DFT results

- Nb4CuSi (P4/mcc): r2SCAN meta-GGA resistivity rise at 300 K 0.36 % per K, resistivity at 77 K 11 μΩ cm, resistivity of 8nm wire along best of three axes at 300 K 51 μΩ cm, current weighted mean free path at 300 K 2.2 nm, Drude lifetime at 300 K 6.5 fs, electronic thermal conductivity by Wiedemann Franz at 300 K 10 W/(m K)
- NiAs-type AuSn: PBEsol+SOC resistivity rise at 300 K 0.34 % per K, resistivity at 77 K 2.7 μΩ cm, resistivity of 8nm wire along best of three axes at 300 K 24 μΩ cm, current weighted mean free path at 300 K 9.8 nm, Drude lifetime at 300 K 8.2 fs, electronic thermal conductivity by Wiedemann Franz at 300 K 61 W/(m K)